{"formula": "niobium cobalt germanide (Nb4CoGe)", "sg": "P4/mcc", "xc": "r2SCAN", "average atomic basin volume of niobium from Bader analysis [Å^3]": 16.4, "average atomic basin volume of cobalt from Bader analysis [Å^3]": 14.5, "average atomic basin volume of germanium from Bader analysis [Å^3]": 18.0}
{"formula": "LaK3Te2O9", "sg": "P63/mmc", "xc": "r2SCAN", "average atomic basin volume of potassium from Bader analysis [Å^3]": 19.6, "average atomic basin volume of lanthanum from Bader analysis [Å^3]": 18.6, "average atomic basin volume of tellurium from Bader analysis [Å^3]": 8.8, "average atomic basin volume of oxygen from Bader analysis [Å^3]": 16.3}
{"formula": "Al2Ca5Ge2N8", "sg": "Pbcn", "xc": "r2SCAN", "average atomic basin volume of calcium from Bader analysis [Å^3]": 12.5, "average atomic basin volume of aluminum from Bader analysis [Å^3]": 3.9, "average atomic basin volume of germanium from Bader analysis [Å^3]": 9.3, "average atomic basin volume of nitrogen from Bader analysis [Å^3]": 17.5}
{"formula": "lead(IV) sulfide", "sg": "Pnnm", "xc": "r2SCAN+rVV10", "average atomic basin volume of lead from Bader analysis [Å^3]": 25.7, "average atomic basin volume of sulfur from Bader analysis [Å^3]": 28.4}
{"formula": "dititanium nitride", "sg": "P-3m1", "xc": "r2SCAN", "average atomic basin volume of titanium from Bader analysis [Å^3]": 12.8, "average atomic basin volume of nitrogen from Bader analysis [Å^3]": 11.3}
{"formula": "barium vanadium molybdenum oxide (BaVMo2O8)", "sg": "P-3m1", "xc": "r2SCAN+U", "average atomic basin volume of barium from Bader analysis [Å^3]": 24.7, "average atomic basin volume of vanadium from Bader analysis [Å^3]": 9.1, "average atomic basin volume of molybdenum from Bader analysis [Å^3]": 11.4, "average atomic basin volume of oxygen from Bader analysis [Å^3]": 17.4}
{"formula": "AuRhS2", "sg": "R-3m", "xc": "r2SCAN", "average atomic basin volume of gold from Bader analysis [Å^3]": 25.9, "average atomic basin volume of rhodium from Bader analysis [Å^3]": 13.9, "average atomic basin volume of sulfur from Bader analysis [Å^3]": 18.1}
{"formula": "Nb4GaTe4Se4", "sg": "F-43m", "xc": "r2SCAN+rVV10", "average atomic basin volume of gallium from Bader analysis [Å^3]": 17.4, "average atomic basin volume of niobium from Bader analysis [Å^3]": 14.9, "average atomic basin volume of tellurium from Bader analysis [Å^3]": 33.5, "average atomic basin volume of selenium from Bader analysis [Å^3]": 29.5}
{"formula": "Hf2CrAl3 intermetallic", "sg": "P63/mmc", "xc": "r2SCAN", "average atomic basin volume of hafnium from Bader analysis [Å^3]": 17.3, "average atomic basin volume of chromium from Bader analysis [Å^3]": 17.9, "average atomic basin volume of aluminum from Bader analysis [Å^3]": 16.8}
{"formula": "calcium zinc arsenide (Ca2ZnAs2)", "sg": "Cmc21", "xc": "r2SCAN", "average atomic basin volume of calcium from Bader analysis [Å^3]": 14.5, "average atomic basin volume of zinc from Bader analysis [Å^3]": 16.3, "average atomic basin volume of arsenic from Bader analysis [Å^3]": 36.6}
{"formula": "europia", "sg": "C2/m", "xc": "r2SCAN", "average atomic basin volume of europium from Bader analysis [Å^3]": 15.3, "average atomic basin volume of oxygen from Bader analysis [Å^3]": 14.2}
{"formula": "NbVNiRh intermetallic", "sg": "Pmmm", "xc": "r2SCAN", "average atomic basin volume of niobium from Bader analysis [Å^3]": 13.5, "average atomic basin volume of vanadium from Bader analysis [Å^3]": 10.4, "average atomic basin volume of nickel from Bader analysis [Å^3]": 13.4, "average atomic basin volume of rhodium from Bader analysis [Å^3]": 17.8}
{"formula": "C10H17NO5S", "sg": "P-1", "xc": "r2SCAN+rVV10", "average atomic basin volume of carbon from Bader analysis [Å^3]": 7.8, "average atomic basin volume of hydrogen from Bader analysis [Å^3]": 6.2, "average atomic basin volume of oxygen from Bader analysis [Å^3]": 16.5, "average atomic basin volume of nitrogen from Bader analysis [Å^3]": 12.4, "average atomic basin volume of sulfur from Bader analysis [Å^3]": 4.2}
{"formula": "HgPbTeO6", "sg": "P-31c", "xc": "r2SCAN", "average atomic basin volume of lead from Bader analysis [Å^3]": 14.1, "average atomic basin volume of mercury from Bader analysis [Å^3]": 18.7, "average atomic basin volume of tellurium from Bader analysis [Å^3]": 8.7, "average atomic basin volume of oxygen from Bader analysis [Å^3]": 13.8}
{"formula": "RbKZn2BiAs", "sg": "P3m1", "xc": "r2SCAN+rVV10", "average atomic basin volume of rubidium from Bader analysis [Å^3]": 29.8, "average atomic basin volume of potassium from Bader analysis [Å^3]": 22.4, "average atomic basin volume of zinc from Bader analysis [Å^3]": 22.6, "average atomic basin volume of bismuth from Bader analysis [Å^3]": 45.5, "average atomic basin volume of arsenic from Bader analysis [Å^3]": 39.5}
{"formula": "Y2Ir4AlSn3", "sg": "P-4m2", "xc": "r2SCAN", "average atomic basin volume of yttrium from Bader analysis [Å^3]": 16.2, "average atomic basin volume of iridium from Bader analysis [Å^3]": 26.6, "average atomic basin volume of aluminum from Bader analysis [Å^3]": 7.5, "average atomic basin volume of tin from Bader analysis [Å^3]": 18.6}
{"formula": "potassium thorium rhenium nitride (K2ThRe2N6)", "sg": "C2/m", "xc": "r2SCAN", "average atomic basin volume of potassium from Bader analysis [Å^3]": 20.4, "average atomic basin volume of thorium from Bader analysis [Å^3]": 19.4, "average atomic basin volume of rhenium from Bader analysis [Å^3]": 16.5, "average atomic basin volume of nitrogen from Bader analysis [Å^3]": 19.3}
{"formula": "Y4CoRh3 intermetallic", "sg": "P4/mmm", "xc": "r2SCAN", "average atomic basin volume of yttrium from Bader analysis [Å^3]": 14.8, "average atomic basin volume of cobalt from Bader analysis [Å^3]": 22.8, "average atomic basin volume of rhodium from Bader analysis [Å^3]": 25.6}
{"formula": "potassium lithium iron hydride (K2LiFeH6)", "sg": "P-3m1", "xc": "r2SCAN", "average atomic basin volume of potassium from Bader analysis [Å^3]": 22.3, "average atomic basin volume of lithium from Bader analysis [Å^3]": 3.4, "average atomic basin volume of iron from Bader analysis [Å^3]": 11.4, "average atomic basin volume of hydrogen from Bader analysis [Å^3]": 11.9}
{"formula": "hafnium titanium silicide (Hf2TiSi2)", "sg": "P4/mbm", "xc": "r2SCAN", "average atomic basin volume of hafnium from Bader analysis [Å^3]": 15.5, "average atomic basin volume of titanium from Bader analysis [Å^3]": 12.7, "average atomic basin volume of silicon from Bader analysis [Å^3]": 21.1}
{"formula": "lanthanum aluminum telluride (LaAlTe3)", "sg": "Pnma", "xc": "r2SCAN+rVV10", "average atomic basin volume of lanthanum from Bader analysis [Å^3]": 23.0, "average atomic basin volume of aluminum from Bader analysis [Å^3]": 8.3, "average atomic basin volume of tellurium from Bader analysis [Å^3]": 39.5}
{"formula": "YTe2Se", "sg": "Cmcm", "xc": "r2SCAN+rVV10", "average atomic basin volume of yttrium from Bader analysis [Å^3]": 15.9, "average atomic basin volume of tellurium from Bader analysis [Å^3]": 31.7, "average atomic basin volume of selenium from Bader analysis [Å^3]": 32.1}
{"formula": "copper gallium germanide (Cu3GaGe)", "sg": "Pmmn", "xc": "r2SCAN", "average atomic basin volume of copper from Bader analysis [Å^3]": 12.3, "average atomic basin volume of gallium from Bader analysis [Å^3]": 13.8, "average atomic basin volume of germanium from Bader analysis [Å^3]": 18.0}
{"formula": "lanthanum rhodium germanide (La3RhGe2)", "sg": "Pnma", "xc": "r2SCAN", "average atomic basin volume of lanthanum from Bader analysis [Å^3]": 24.9, "average atomic basin volume of rhodium from Bader analysis [Å^3]": 23.3, "average atomic basin volume of germanium from Bader analysis [Å^3]": 31.0}
{"formula": "Ba6SbAs2P", "sg": "P21/c", "xc": "r2SCAN+rVV10", "average atomic basin volume of barium from Bader analysis [Å^3]": 34.0, "average atomic basin volume of antimony from Bader analysis [Å^3]": 63.0, "average atomic basin volume of arsenic from Bader analysis [Å^3]": 55.0, "average atomic basin volume of phosphorus from Bader analysis [Å^3]": 46.0}
{"formula": "LaPd6Sn intermetallic", "sg": "P4/mmm", "xc": "r2SCAN", "average atomic basin volume of lanthanum from Bader analysis [Å^3]": 18.0, "average atomic basin volume of palladium from Bader analysis [Å^3]": 17.5, "average atomic basin volume of tin from Bader analysis [Å^3]": 15.8}
{"formula": "AuGaSn intermetallic", "sg": "P-1", "xc": "r2SCAN", "average atomic basin volume of gold from Bader analysis [Å^3]": 24.2, "average atomic basin volume of gallium from Bader analysis [Å^3]": 17.8, "average atomic basin volume of tin from Bader analysis [Å^3]": 23.1}
{"formula": "Cd5TeS4", "sg": "P3m1", "xc": "r2SCAN+rVV10", "average atomic basin volume of cadmium from Bader analysis [Å^3]": 21.3, "average atomic basin volume of tellurium from Bader analysis [Å^3]": 39.8, "average atomic basin volume of sulfur from Bader analysis [Å^3]": 30.4}
{"formula": "LaPdAu4 intermetallic", "sg": "F-43m", "xc": "r2SCAN", "average atomic basin volume of lanthanum from Bader analysis [Å^3]": 20.0, "average atomic basin volume of palladium from Bader analysis [Å^3]": 21.1, "average atomic basin volume of gold from Bader analysis [Å^3]": 19.7}
{"formula": "niobium molybdenum telluride (Nb3MoTe8)", "sg": "Pm", "xc": "r2SCAN+rVV10", "average atomic basin volume of niobium from Bader analysis [Å^3]": 15.7, "average atomic basin volume of molybdenum from Bader analysis [Å^3]": 16.8, "average atomic basin volume of tellurium from Bader analysis [Å^3]": 32.3}
{"formula": "Cr2Ti3V(PO4)6", "sg": "P1", "xc": "r2SCAN+U", "average atomic basin volume of chromium from Bader analysis [Å^3]": 12.0, "average atomic basin volume of titanium from Bader analysis [Å^3]": 7.2, "average atomic basin volume of vanadium from Bader analysis [Å^3]": 7.9, "average atomic basin volume of phosphorus from Bader analysis [Å^3]": 2.8, "average atomic basin volume of oxygen from Bader analysis [Å^3]": 15.4}
{"formula": "Pd2InGa intermetallic", "sg": "P21", "xc": "r2SCAN", "average atomic basin volume of palladium from Bader analysis [Å^3]": 18.0, "average atomic basin volume of indium from Bader analysis [Å^3]": 16.0, "average atomic basin volume of gallium from Bader analysis [Å^3]": 13.6}